Calculated properties

- KAl23O34 [No. 8]: HSE06 magnetic moment 0.00 μB/formula unit
- BiNiTiO5 [No. 2]: PBE+U (remark: another spin order may be lower) magnetic moment 1.00 μB/formula unit
- SrRh(PO4)2 [No. 12]: r²SCAN magnetic moment 0.00 μB/formula unit
- Ca2ZrFeO6 [No. 225]: vdW-DF (remark: another spin order may be lower) magnetic moment 2.0 μB/formula unit
- Ca2GaAlSi2 [Imm2]: r²SCAN+rVV10 magnetic moment 0.00 μB/formula unit
- ZrSi2-type LuGe2: r²SCAN magnetic moment 0.00 μB/formula unit
- MnCoPtGa [No. 216]: GGA-PBEsol magnetic moment 5.00 μB/formula unit
- K4Ce3AcSe8 [No. 166]: r²SCAN+rVV10 magnetic moment 1.00 μB/formula unit